Calculated properties

According to DFT-r2SCAN, ZrNbW (space group Imma) has a Zr 4d partial density of states at the Fermi level per eV per Zr atom of 1.01, a Nb 4d partial density of states at the Fermi level per eV per Nb atom of 0.93 and a W 5d partial density of states at the Fermi level per eV per W atom of 0.55.
According to r²SCAN+rVV10, Na2CaMgBi2 (space group Pmc2_1, orthorhombic) has an absolute value of the nuclear quadrupole coupling constant of magnesium of 3.99 MHz and a Mg NQR frequency ν_NQR (highest line) of 1.07 MHz.
At the DFT-HSE06 level, ordered CdTe0.125S1.875 (space group R3, rhombohedral) shows a calculated bandgap energy of 2.0 eV.
According to MACE-MPA-0 (machine-learned potential), Mg2LuBiO6 (space group R3, rhombohedral) has a C44 of 71.94 GPa, a VRH Poisson's ratio of 0.277, a polycrystalline P-wave velocity of 5.659 km/s, a polycrystalline transverse sound velocity of 3.142 km/s and a Debye temperature from elastic constants of 449.8 K.
At the r²SCAN+rVV10 level, Pm-3m LiTl(100) on P63mc ZnO(11-20) shows a minimum distance across the interface d_min of 1.80 angstrom and an interfacial dipole energy of -1.50 eV.
At the r²SCAN with HSE06 band edges level, Ir2Si/AlGaN2 (000-1) (remark: this method failed its lab check) shows an electron barrier height of 1.62 eV and a hole barrier height of 2.57 eV.
According to DFT-r2SCAN, Nb4RhPt3 (space group P4/mmm, tetragonal) has a real relative permittivity (n² − k²) at 633 nm of -7.5 and an imaginary dielectric function ε_2(633 nm) of 35.
According to r²SCAN+rVV10, MgCdGe2P4 (space group I-4) has a volume per atom of 22 Å³ per atom.
According to DFT-r2SCAN, Zr4RuZn3 (space group P4/mmm, tetragonal) has a shear elastic modulus of 55.6 GPa, a Young's modulus of 146 GPa, a ν of 0.31, a density ρ of 7.60 g/cm3, a hydrostatic bulk modulus of 130 GPa and a universal elastic anisotropy (A_U) of 0.41.
At the r²SCAN with HSE06 band edges level, a hafnium vacancy (V_Hf) in ordered Hf0.75Zr0.25O2 (space group P-1, triclinic) (atomic position 2i: 0.22, 0.21, 0.48) (remark: further charges may be stable) shows a ZPL (e⁻ capture at q = -3) of 3.56 eV, a Franck–Condon shift for electron capture at charge -3 of 1.47 eV, an average phonon energy ⟨ħω⟩ for electron trapping at a defect of charge -3 of 57 meV, a lower limit on the Huang–Rhys factor for electron capture by a center of charge -3 of 25.9, a classical electron capture barrier ΔE_b (initial charge -3) of 0.75 eV and a free-to-bound emission peak (radiative electron capture, initial q = -3) of 2.09 eV.
At the DFT-r2SCAN level, YAcO2Se (space group P4mm, tetragonal) (T = 300 K) shows a κ-weighted median phonon group velocity for transport along the least conductive direction of 1.8 km/s and a median heat-carrier lifetime in the least thermally conductive direction of 66 ps.
According to DFT-r2SCAN, CaMgVO4F (space group C2/c) has a Fröhlich polaron coupling constant for holes of 9.16 and an average longitudinal optical (LO) phonon energy of 54 meV.
According to DFT-HSE06, La3Ga3Al2SnO14 (space group P321, trigonal) has a calculated minimum vertical gap between the valence and conduction bands of 5.65 eV.
At the r²SCAN+rVV10 shifted to the HSE06 gap level, C8H17BrN2 (space group P2_1, monoclinic) shows a direct absorption onset at α = 1 μm⁻¹ of 6.15 eV, a calculated offset of the absorption onset above the band gap of 0.06 eV, a direct absorption onset at α = 10 μm⁻¹ of 6.39 eV, a direct contribution to the absorption coefficient at 589 nm of 0.00 per μm and a limiting efficiency of a 0.5-micrometre-thick solar cell based on the direct absorption spectrum of 0.0 %.
According to r²SCAN+U, Bi2Cr3O8 (space group P6_3mc, hexagonal) has a shear elastic modulus of 30.4 GPa, a Young's modulus of 77.5 GPa, a ν of 0.27, a density ρ of 6.51 g/cm3, a hydrostatic bulk modulus of 37.4 GPa and a universal elastic anisotropy (A_U) of 4.6.
According to DFT-PBEsol, SnSi2 (space group I-4m2) (on the lattice of GeSi2) has an average DOS within approximately ±0.2 eV of the Fermi level of 0.042 states/eV per atom.